DFT results

Calculations on CrCoNi14 (Amm2) with DFT-r2SCAN yield a unit-cell volume of 342.4 Å³ and a number of formula units Z of 2.
With DFT-r2SCAN, we obtain for YScCo2Al (Imm2) a unit-cell volume (Z = 2) of 173.9 Å³.
With DFT-PBEsol, we obtain for Sr2HfNbO6 (P4/mmm) a unit-cell volume of 134.1 Å³ and a number of formula units Z of 1.
With MEAM (force field), we obtain for L10 NiPd (P4/mmm) a unit-cell volume (Z = 1) of 26.24 Å³ and a volume per atom of 13.12 Å³.
Calculations on BeO (P42/mnm) with DFT-r2SCAN yield a unit-cell volume of 57.12 Å³, a number of formula units Z of 4 and a volume per atom of 7.140 Å³.
With r2SCAN+rVV10, we obtain for Cs2SnO2 (P21/c) a unit-cell volume of 530.6 Å³ and a number of atoms in the cell of 20.
With PET-MAD-S 1.6 (machine-learned potential), we obtain for IrSnTe4 (C2/m) a unit-cell volume (Z = 2) of 338.6 Å³.
Calculations on Y3Sc2Ga2N7 (I4/mmm) with SevenNet-l3i5 (machine-learned potential) yield a unit-cell volume (28 atoms) of 357.2 Å³.
Calculations on Pd9NiSb2 (P4/mmm) with DFT-r2SCAN yield a unit-cell volume of 186.6 Å³, a number of atoms in the cell of 12 and a volume per atom of 15.55 Å³.
Calculations on TlCaI3 (Cmcm) with r2SCAN+rVV10 yield a unit-cell volume of 972.2 Å³ and a number of atoms in the cell of 20.
Calculations on TiVRe2 (Fm-3m) with DFT-r2SCAN yield a unit-cell volume of 229.1 Å³ and a number of formula units Z of 4.
With DFT-PBEsol, we obtain for Ga4P3N (P-43m) a unit-cell volume (8 atoms) of 140.9 Å³.
With DFT-r2SCAN, we obtain for YMg2Ir (Cmcm) a unit-cell volume of 342.4 Å³ and a number of atoms in the cell of 16.
Calculations on Cu2CdGeS3Se (Cm) with PET-OMat-S (machine-learned potential) yield a unit-cell volume of 337.8 Å³ and a number of formula units Z of 2.
Calculations on BaLa3Te4 (Pm-3m) with r2SCAN+rVV10 yield a unit-cell volume (8 atoms) of 284.3 Å³ and a volume per atom of 35.54 Å³.
Calculations on V2AlGaO6 (R3) with SevenNet-0 (machine-learned potential) yield a unit-cell volume (hexagonal axes) of 301.5 Å³ and a number of atoms in the cell of 30.
With DFT-PBEsol, we obtain for LuBiAl2O6 (Fm-3m) a unit-cell volume (40 atoms) of 405.0 Å³.
Calculations on Sc3Cu2AgSe6 (P-31m) with DFT (LDA) yield a unit-cell volume (12 atoms) of 228.3 Å³.
Calculations on LuCuSi (P-6m2) with DFT-r2SCAN yield a unit-cell volume (3 atoms) of 51.63 Å³.
With r2SCAN+rVV10, we obtain for BeSc2S4 (Fd-3m) a unit-cell volume of 1053 Å³ and a number of atoms in the cell of 56.
Calculations on body-centered cubic Li with SCAN yield a unit-cell volume (2 atoms) of 41.76 Å³.
With GFN1-xTB (tight binding), we obtain for Sn2Ge5Si (Pm) a unit-cell volume of 407.1 Å³ and a number of atoms in the cell of 16.
Calculations on Zr3TlS (Cmcm) with r2SCAN+rVV10 yield a unit-cell volume of 420.6 Å³ and a number of formula units Z of 4.
Calculations on NiTaN2 (C2/m) with DFT-r2SCAN yield a unit-cell volume of 195.4 Å³, a number of formula units Z of 4 and a volume per atom of 12.21 Å³.
Calculations on Ir2PtAl4 (R-3m) with DFT-r2SCAN yield a unit-cell volume (hexagonal axes, Z = 3) of 313.7 Å³.
Calculations on ordered W0.5Mo0.5 (Amm2) with r2SCAN+SOC yield a unit-cell volume (12 atoms) of 189.3 Å³.
With LAK, we obtain for LaYO3 (R-3) a unit-cell volume (hexagonal axes) of 495.1 Å³ and a number of atoms in the cell of 30.
With DFT-r2SCAN, we obtain for monoclinic Cu2GeS3 (Cc) a unit-cell volume of 440.6 Å³ and a number of formula units Z of 4.
With DFT (LDA), we obtain for Sr2PdH4 (I4/mmm) a unit-cell volume (Z = 2) of 192.8 Å³.
With DFT-PBE, we obtain for Rb2CuF4 (Cmce) a unit-cell volume of 514.4 Å³, a number of atoms in the cell of 28 and a volume per atom of 18.37 Å³.
Calculations on RuNi (R-3m) with MACE-MPA-0 (machine-learned potential) yield a unit-cell volume (hexagonal axes, 6 atoms) of 75.55 Å³.
Calculations on antifluorite Na2Te with DFT (LDA) yield a unit-cell volume (Z = 4) of 360.5 Å³.